formula & symmetry & case & theory & remark & result \\
\hline
CuIn$_2$AsTe$_2$(001) slab & I$\bar{4}$m2 & - & r2SCAN+rVV10 & - & surface ionization potential 4.89 eV \\
LiGdNiSn & F-43m & - & r2SCAN with spin–orbit coupling & - & μ$_{orb}$ of Ni (spins ∥ [1 $\bar{1}$ 1]) 0.010 μ_B; μ$_{orb}$ of Ni (spins ∥ [110]) 0.003 μ_B \\
Ag2CdO4 & I41/a & gap: HSE06, wavelength: 589, thickness: 500 & r2SCAN with independent particles and HSE06's gap, where absorption reaches 1 per μm & - & E(α = 1 μm⁻¹) 2.18 eV \\
ordered Ga$_{0.75}$Al$_{0.25}$P & P$\bar{4}$3m & - & GW (G0W0 from r2SCAN) & - & theoretical smallest valence-to-conduction band separation at the same k-point 2.49 eV; quasiparticle weight at the valence band maximum 0.78; quasiparticle weight at the conduction band minimum 0.80; theoretical E$_g$ (with SOC) 2.43 eV; theoretical spin-orbit-corrected direct band-gap energy 2.47 eV \\
monoclinic Mg2Cd4SeSTe4 & Cm, No. 8 & - & optB86b-vdW & doubtful: it includes the strain energy of another functional's geometry & mixing enthalpy with respect to P3m1 MgCd$_2$STe$_2$ and P3m1 MgCd$_2$SeTe$_2$ -0.837 meV per atom \\
Ti3Ru & P4/mmm & - & OFR2 & - & near-Fermi-level density of states (DOS, window half-width ≈ 0.2 eV) 1.235 states/eV per atom; mean magnitude of the group velocity on the Fermi surface 2.779 10⁵ m/s \\
Ba$_2$HgO$_2$Cl$_2$ & C2/m & fixed Sr$_2$HgO$_2$Cl$_2$ cell & r2SCAN & - & wavenumber of the lowest-lying optical phonon at the Brillouin zone centre (negative if imaginary) 76.53 cm^-1; direction-averaged optical dielectric constant 3.644; orientationally averaged refractive index in the long-wavelength limit 1.909 \\
Ti2GeSi3 & Pmmn & at 300 K & r2SCAN & - & 100 × F$_{cubic}$/F$_{harmonic}$ at classical thermal displacements 14; four-phonon percentage of the total scattering rate of heat-carrying phonons 6; coherences' conductivity κ$_C$ as a percentage of total lattice thermal conductivity 1 \\